Calculated properties

compound	symmetry	method	remark	result
CaRh₂GaSi	I4mm, #107	r2SCAN	-	cell volume (10 atoms) 173.6 Å³
InGa₃Tl₂P₆	P4̄m2, #115	PET-OMAD-S (machine-learned potential)	-	cell volume 277.8 Å³; number of formula units Z 1
SrZn₅	P6/mmm, #191	PBEsol	-	cell volume 106.5 Å³; number of formula units Z 1
BaAl₂H₂	P3̄m1, #164	r2SCAN	-	cell volume 93.58 Å³; number of atoms in the cell 5; volume per atom 18.72 Å³
Heusler Ru₂MnSi	Fm3̄m, #225	rev-vdW-DF2	-	cell volume (Z = 4) 203.8 Å³
Si₃P₄	P6₃/m, #176	PBE	-	cell volume 304.8 Å³; number of formula units Z 2; volume per atom 21.77 Å³
CaSn₂	R3̄m, #166	r2SCAN+rVV10	-	cell volume (hexagonal axes) 279.4 Å³; number of atoms in the cell 9
Sn₅C₄Ge	Imm2, #44	PET-OMat-S (machine-learned potential)	-	cell volume 370.6 Å³; number of formula units Z 2
In₅Te₂SeS₂	R3̄m, #166	r2SCAN	-	cell volume (hexagonal axes) 790.8 Å³; number of formula units Z 3
La₃Ga	I4/mmm, #139	PBEsol	-	cell volume 223.6 Å³; number of atoms in the cell 8
PtCuAl₃	P3m1, #156	PBE	-	cell volume 79.23 Å³; number of formula units Z 1
ScPd₂Zn₂	P3̄m1, #164	SCAN+rVV10	doubtful: the cell isn't fully relaxed	cell volume 85.42 Å³; number of formula units Z 1; volume per atom 17.08 Å³
ordered MnZr₀.₅Ti₀.₅O₃	R3, #146	PBE	not the ground state	cell volume (hexagonal axes) 351.1 Å³; number of atoms in the cell 30
BaPrCuTe₃	Cmcm, #63	r2SCAN+rVV10	-	cell volume (24 atoms) 780.5 Å³; volume per atom 32.52 Å³
YHfZr2	P4/mmm	HISS+SOC	-	cell volume 101.9 Å³; number of atoms in the cell 4
ZnSnO₂	I4mm, #107	PBE+D3(BJ)	-	cell volume (Z = 2) 130.0 Å³; volume per atom 16.25 Å³
Mg₂Ga	P6̄2m, #189	PBEsol	-	cell volume 176.1 Å³; number of atoms in the cell 9; volume per atom 19.57 Å³
CsRbZn₂Br₆	P6̄m2, #187	RPBE	-	cell volume 342.8 Å³; number of formula units Z 1
NaNi₃O₆	C2/m, #12	r2SCAN+U	-	cell volume (20 atoms) 232.6 Å³; volume per atom 11.63 Å³
Zn₄SSe₂Te	R3m, #160	AM05	-	cell volume (hexagonal axes) 554.8 Å³; number of formula units Z 3; volume per atom 23.12 Å³
Mo₁₂Al₃Si	Pmmm, #47	r2SCAN	-	cell volume (16 atoms) 239.8 Å³
VIr₂TaO₈	Cmm2, #35	PBEsol	-	cell volume 256.4 Å³; number of formula units Z 2; volume per atom 10.68 Å³
Hg₄AsSeI	R3m, #160	r2SCAN+rVV10	-	cell volume (hexagonal axes, 21 atoms) 697.2 Å³; volume per atom 33.20 Å³
Sc₄ZrO	C2/c, #15	MACE-MPA-0 (machine-learned potential)	-	cell volume 474.5 Å³; number of atoms in the cell 24
In₄Sn₃O₁₂	P1̄, #2	r2SCAN	-	cell volume 462.8 Å³; number of formula units Z 2
CaRh₂GeP	I4mm, #107	r2SCAN	-	cell volume (Z = 2) 167.5 Å³
TiFeCoGa	F4̄3m, #216	PBE	-	cell volume 196.2 Å³; number of atoms in the cell 16; volume per atom 12.26 Å³
Ca₂NF	I4₁/amd, #141	r2SCAN	-	cell volume 244.5 Å³; number of formula units Z 4
Na3NbO4	C2/m	r2SCAN+rVV10	-	cell volume (64 atoms) 763.5 Å³
AuSn2	R-3m	r2SCAN	-	cell volume (hexagonal axes) 227.7 Å³; number of atoms in the cell 9
hausmannite (Mn₃O₄)	-	r2SCAN+U	-	cell volume (28 atoms) 316.7 Å³
FePt₃B₄	Pmm2, #25	MACE-MPA-0 (machine-learned potential)	-	cell volume (Z = 1) 83.41 Å³; volume per atom 10.43 Å³